HSE06 run on Nb13LiO33 (C2/m), +0.75% shear deformation between [100] and [010] (remark: doubtful: the cells may differ in a second way, such as a distortion that only some of them made, so their differences needn't come from the stated change) finished: average nearest-neighbor distance ⟨dNN⟩ = 1.861 Å
r2SCAN run on Al2BeSiN4 (I-42m) finished: calculated direct band gap = 4.04 eV
MS1 run on Hf2InN (R-3m), +2% uniaxial strain along [11-20], other dimensions held finished: near-Fermi-level density of states (DOS, window half-width ≈ 0.2 eV) = 0.396 states/eV per atom
r2SCAN+rVV10 run on C18H16N6 (P21/c) finished: per-atom electron population of the occupied C(2p) states = 2.8, centre of gravity of the occupied C 2p states with respect to the top of the valence band = -5.41 eV, per-atom electron population of the occupied H(1s) states = 0.7, centre of gravity of the occupied H 1s states with respect to the top of the valence band = -6.32 eV, per-atom electron population of the occupied N(2p) states = 3.5, centre of gravity of the occupied N 2p states with respect to the top of the valence band = -4.37 eV